{"compound": "PdTe2", "system": "(10-10) film, about 11 Å thick", "method": "DFT (PBE)", "unit cell dimension a [Å]": 4.103, "lattice parameter b [Å]": 5.214, "average nearest-neighbor distance ⟨d_NN⟩ [Å]": 2.675, "thickness d from the bottommost to the topmost atom [Å]": 9.271}
{"compound": "MoO₂Cl₂·H₂O", "space_group": "Pmn2₁, orthorhombic", "method": "r2SCAN meta-GGA", "volumetric mass density [g/cm3]": 2.86, "energy above the convex hull of competing phases [meV atom⁻¹]": -2, "E_coh [eV per atom]": 4.09}
{"compound": "Ag₃W₄O₁₃", "space_group": "I4/mmm, tetragonal", "method": "r2SCAN meta-GGA", "computed electronic band gap [eV]": 0.00}
{"compound": "NbMo₃N₄", "space_group": "P6̄m2, hexagonal", "method": "r2SCAN meta-GGA", "formation energy [eV per atom]": -0.69}